DFT results

trigonal SrPbMnBr6 (P-31c)
functional: r2SCAN+U+rVV10
energy above the convex hull: 56 meV/atom
density: 4.65 g/cc
spin-orbit-corrected formation energy per atom: -1.489 eV atom⁻¹

orthorhombic AcV3O9 (C2221)
functional: DFT (r2SCAN)
energy above the convex hull: 14 meV/atom
cohesive energy (E_coh): 6.16 eV atom⁻¹
density: 3.91 g/cc
spin-orbit-corrected formation energy per atom: -2.838 eV atom⁻¹

hexagonal Na6ZnTe4 (P63mc)
functional: r2SCAN+rVV10
energy above the convex hull: 0.0 meV/atom
cohesive energy (E_coh): 2.69 eV atom⁻¹
density: 3.66 g/cc
spin-orbit-corrected formation energy per atom: -0.997 eV atom⁻¹

monoclinic C4H5O3F3 (C2)
functional: r2SCAN+rVV10
energy above the convex hull: 190 meV/atom
cohesive energy (E_coh): 4.57 eV atom⁻¹
density: 1.85 g/cc

CsLiCl2 (P4/nmm)
functional: r2SCAN+rVV10
energy above the convex hull: 3 meV/atom
cohesive energy (E_coh): 3.49 eV atom⁻¹
density: 3.16 g/cc

K3Os(SO2)(CN)4·H2O (P-1)
functional: r2SCAN+rVV10
energy above the convex hull: 159 meV/atom
cohesive energy (E_coh): 5.04 eV atom⁻¹
density: 3.00 g/cc
spin-orbit-corrected formation energy per atom: -0.723 eV atom⁻¹

tetragonal CdPaPuO6 (P42nm)
functional: DFT (r2SCAN)
energy above the convex hull: 66 meV/atom
cohesive energy (E_coh): 6.02 eV atom⁻¹
density: 8.49 g/cc
spin-orbit-corrected formation energy per atom: -2.986 eV atom⁻¹

monoclinic BaLaInO4 (P21/c)
functional: DFT (r2SCAN)
energy above the convex hull: 0.0 meV/atom
cohesive energy (E_coh): 5.64 eV atom⁻¹
density: 6.62 g/cc

rhombohedral Ba4Nb2TeO12 (R3m)
functional: DFT (r2SCAN)
energy above the convex hull: 1 meV/atom
cohesive energy (E_coh): 5.84 eV atom⁻¹
density: 6.37 g/cc
spin-orbit-corrected formation energy per atom: -2.817 eV atom⁻¹

tetragonal In4GaI5 (I4/m)
functional: r2SCAN+rVV10
energy above the convex hull: 81 meV/atom
cohesive energy (E_coh): 2.51 eV atom⁻¹
density: 4.91 g/cc
spin-orbit-corrected formation energy per atom: -0.404 eV atom⁻¹

CeAcBeN3 (P21/m)
functional: DFT (r2SCAN)
energy above the convex hull: 0.0 meV/atom
cohesive energy (E_coh): 5.67 eV atom⁻¹
density: 7.54 g/cc
spin-orbit-corrected formation energy per atom: -1.389 eV atom⁻¹

monoclinic Cs3Bi2ScS6 (C2/m)
functional: r2SCAN+rVV10
energy above the convex hull: 3 meV/atom
cohesive energy (E_coh): 3.80 eV atom⁻¹
density: 5.11 g/cc
spin-orbit-corrected formation energy per atom: -1.233 eV atom⁻¹

monoclinic Cu2PdF8 (P21/c)
functional: r2SCAN+U
energy above the convex hull: 31 meV/atom
density: 4.69 g/cc

ZrS2 (P63mc)
functional: r2SCAN+rVV10
energy above the convex hull: 0.0 meV/atom
cohesive energy (E_coh): 5.84 eV atom⁻¹
density: 3.72 g/cc
experiment: ZrS2 (P-3m1): cohesive energy 5.98 eV per atom (heats of formation); ZrS2 (phase not stated): density 3.87 g/cm³ (hexagonal)

orthorhombic Rb3AuSn4 (Pmmn)
functional: DFT (r2SCAN)
energy above the convex hull: 0.0 meV/atom
cohesive energy (E_coh): 2.73 eV atom⁻¹
density: 4.85 g/cc
spin-orbit-corrected formation energy per atom: -0.391 eV atom⁻¹

monoclinic AuUI6 (C2/m)
functional: r2SCAN+rVV10
energy above the convex hull: 33 meV/atom
cohesive energy (E_coh): 2.96 eV atom⁻¹
density: 6.32 g/cc
spin-orbit-corrected formation energy per atom: -0.640 eV atom⁻¹

K2SnBr4 (P21212)
functional: r2SCAN+rVV10
energy above the convex hull: 11 meV/atom
cohesive energy (E_coh): 3.10 eV atom⁻¹
density: 3.54 g/cc
spin-orbit-corrected formation energy per atom: -1.484 eV atom⁻¹

triclinic Li2CaMoCl8 (P-1)
functional: r2SCAN+U+rVV10
energy above the convex hull: 40 meV/atom
density: 2.51 g/cc

Rb6IBr2Cl3 (C2/m)
functional: r2SCAN+rVV10
energy above the convex hull: 14 meV/atom
cohesive energy (E_coh): 3.18 eV atom⁻¹
density: 3.23 g/cc
spin-orbit-corrected formation energy per atom: -2.070 eV atom⁻¹

monoclinic MoSeCl3 (C2/c)
functional: r2SCAN+U+rVV10
energy above the convex hull: 168 meV/atom
density: 3.78 g/cc

monoclinic C2H7ClN4S (P21/c)
functional: r2SCAN+rVV10
energy above the convex hull: 52 meV/atom
cohesive energy (E_coh): 4.04 eV atom⁻¹
density: 1.65 g/cc

monoclinic CsRbNaF3 (P21/m)
functional: DFT (r2SCAN)
energy above the convex hull: 32 meV/atom
cohesive energy (E_coh): 3.72 eV atom⁻¹
density: 4.08 g/cc

Na3Ca2SbO6 (Fddd)
functional: DFT (r2SCAN)
energy above the convex hull: 0.0 meV/atom
cohesive energy (E_coh): 4.57 eV atom⁻¹
density: 3.96 g/cc
spin-orbit-corrected formation energy per atom: -2.321 eV atom⁻¹

K4MgNp3O12 (Im-3m)
functional: r2SCAN+U
energy above the convex hull: 16 meV/atom
density: 6.06 g/cc